{"formula": "spinel Ni2GeO4", "xc": "DFT (PBEsol)", "lowest optical phonon at the zone centre (negative if imaginary) [cm⁻¹]": 162.6}
{"formula": "LiH2I", "sg": "P2_1/m, #11", "xc": "rVV10", "lowest optical phonon at the zone centre (negative if imaginary) [cm⁻¹]": -114.5}
{"formula": "TaFeRh2", "sg": "P4/mmm, #123", "case": "same cell size and shape as TaRuRh2", "xc": "HISS", "remark": "doubtful", "lowest optical phonon at the zone centre (negative if imaginary) [cm⁻¹]": 92.86}
{"formula": "ordered BaSe0.5Te0.5", "sg": "R-3m, #166", "xc": "DFT (PBEsol)", "lowest optical phonon at the zone centre (negative if imaginary) [cm⁻¹]": 72.33}